Computed values

SnZnTi$_2$ (I$\bar{4}$m2) was studied in optPBE-vdW, where its formation energy equals -0.21 eV per atom.